{"compound": "Cu2TeBr8", "space_group": "C2/m", "method": "r²SCAN+rVV10", "unit cell volume [Å³]": 684.9, "number of atoms in the cell": 22}
{"compound": "CoNi3Ge2Si2", "space_group": "Pm", "method": "DFT (r2SCAN)", "cell volume V [Å³]": 99.65, "number of atoms in the cell": 8, "volume per atom [Å³]": 12.46}